Simulation summary

| Crystal | Symmetry | Functional | Result |
|---|---|---|---|
| Ag3Cd2In | P2/c | DFT (r2SCAN) | unit cell volume (Z = 2) 229.9 Å³ |
| Mg$_{2}$O$_{4}$Si | I$\bar{4}$2d | DFT (PBEsol) | unit cell volume 307.5 Å³; number of formula units Z 4 |